Computed values

Compound & Symmetry & System & Theory & Phonon-limited resistivity at 300 K [μΩ cm] & observed \\
\hline
FeNi5 & #65 & - & DFT (PBEsol) & 2 & - \\
TiNbAl4 & #216 & - & DFT (PBEsol) & 26 & - \\
GdMnSi & #129 & - & DFT (PBEsol) & 98 & - \\
InBi & P4/nmm & - & PBEsol + spin-orbit coupling & 78 & resistivity = 100 μΩ cm \\
CaBe2Ge2-type NdNi2As2 & - & - & r2SCAN meta-GGA & 30 & - \\
K2Na2Ta3WO12 & R3m & - & r2SCAN meta-GGA & 39 & - \\
rutile CrO2 & P42/mnm & - & DFT (PBEsol) & 84 & resistivity = 250 μΩ cm (rutile, single crystal, in {100} plane) \\
Mg2LuAg & #216 & - & r2SCAN meta-GGA & 18 & - \\
HfZrZn2 & #99 & - & r2SCAN meta-GGA & 42 & - \\
CaAg4Zn2 & I4/mmm & - & r2SCAN meta-GGA & 12 & - \\
Hf2V2C3 & C2/m & - & r2SCAN meta-GGA & 25 & - \\
Pd2InGa & P4/mmm & - & DFT (PBEsol) & 18 & - \\
TiTa2CN2 & #164 & - & DFT (PBEsol) & 24 & - \\
CaLaGaSi & #38 & - & DFT (PBEsol) & 57 & - \\
WCu & P-1 & - & r2SCAN meta-GGA & 23 & - \\
MnIr3 & #221 & - & DFT (PBEsol) & 19 & - \\
TaVSn & #74 & fixed TaVAl cell & DFT (PBEsol) & 56 & - \\
Y5As4P & I4/m & - & r2SCAN meta-GGA & 38 & - \\
Nb2CoAl8 & #123 & - & DFT (PBEsol) & 38 & - \\
SrCo2Al9 & #191 & - & r2SCAN meta-GGA & 12 & - \\
CaAuSi & #51 & - & r2SCAN meta-GGA & 17 & - \\
ZrNbC2 & R-3m & - & r2SCAN meta-GGA & 22 & Zr0.5Nb0.5C (alloy, Fm-3m): resistivity = 68 μΩ cm (before irradiation) \\
Ti2HfNbC4 & #99 & - & r2SCAN meta-GGA & 21 & - \\
SrZnInAl2 & #44 & fixed SrZnInGa2 cell & DFT (PBEsol) & 14 & - \\
Nb4SnC2P & #187 & - & r2SCAN meta-GGA & 27 & - \\
Fe3AlSi2 & #123 & - & r2SCAN meta-GGA & 8 & - \\
PdZnSb2 & P-3m1 & - & DFT (PBEsol) & 17 & - \\